At the PET-OMAD-S (machine-learned potential) level, SnGe3 (No. 8) shows a cell volume of 205.6 Å³ and a number of formula units Z of 2.
According to r2SCAN+rVV10, NbTiBiO6 (No. 1) has a volume of the conventional unit cell (18 atoms) of 239.0 Å³.
At the DFT-r2SCAN level, CaSc2Te4 (C2/m) shows a unit cell volume (Z = 2) of 447.4 Å³.
According to DFT-r2SCAN, KB6 (No. 221) has a unit cell volume of 74.83 Å³, a number of atoms in the cell of 7 and a volume per atom of 10.69 Å³.
At the r2SCAN+rVV10 level, ThAu2K2Se4 (No. 12) shows a volume of the conventional unit cell of 480.1 Å³ and a number of formula units Z of 2.
At the DFT-PBEsol level, LaZnCu4 (F-43m) shows a volume of the conventional unit cell (24 atoms) of 366.0 Å³.
According to DFT-r2SCAN, SnPbAg2O4 (No. 187) has a unit-cell volume of 134.0 Å³ and a number of atoms in the cell of 8.
At the DFT-r2SCAN level, NaAcS2 (R-3m) shows a unit-cell volume (hexagonal axes) of 329.8 Å³, a number of formula units Z of 3 and a volume per atom of 27.48 Å³.
At the DFT-PBEsol level, Mg4TeSSe2 (No. 121) shows a unit-cell volume (16 atoms) of 428.4 Å³.
At the BEEF-vdW level, TiAgB (Cmcm) shows a volume of the unit cell (Z = 4) of 156.0 Å³.
At the PET-OMat-S (machine-learned potential) level, Co2Ru (No. 38) shows a conventional cell volume of 141.6 Å³, a number of formula units Z of 4 and a volume per atom of 11.80 Å³.
At the DFT-r2SCAN level, HfTaAlC (P-6m2) shows a cell volume (Z = 2) of 121.9 Å³.
At the r2SCAN+U level, CrInO3 (No. 161) shows a unit-cell volume (hexagonal axes, Z = 6) of 330.3 Å³.
At the DFT-PBEsol level, MoZrSiGe (No. 123) shows a unit cell volume (Z = 2) of 127.9 Å³.
At the DFT-PBEsol level, AlGa2NiPd2Ti3 (No. 38) shows a cell volume V (Z = 2) of 262.9 Å³.
At the r2SCAN+D3(BJ)-ATM level, WScBe2S3O3 (No. 1) shows a unit cell volume of 131.7 Å³ and a number of atoms in the cell of 10.
At the DFT-HSE06 level, AlZr3Te (No. 63) shows a conventional cell volume (20 atoms) of 482.6 Å³.
According to DFT-PBEsol, NiRuSi2 (No. 4) has a unit-cell volume of 95.68 Å³ and a number of atoms in the cell of 8.
According to PET-OMat-S (machine-learned potential), In3GaAs3Sb (No. 8) has a volume of the unit cell of 475.2 Å³ and a number of formula units Z of 2.
According to DFT-r2SCAN, EuSiH2 (No. 62) has a volume of the conventional unit cell (Z = 4) of 220.6 Å³.
According to DFT-HSE06, TaAl2C2 (No. 71) has a cell volume (Z = 2) of 118.2 Å³.
According to r2SCAN+rVV10, InAgSe2 (No. 156) has a volume of the conventional unit cell (Z = 1) of 97.24 Å³.
At the DFT-r2SCAN level, cubic Na3SbS4 shows a volume of the unit cell of 369.8 Å³ and a number of atoms in the cell of 16.
According to AM05, InCu2 (No. 12) has a conventional cell volume of 175.9 Å³ and a number of formula units Z of 4.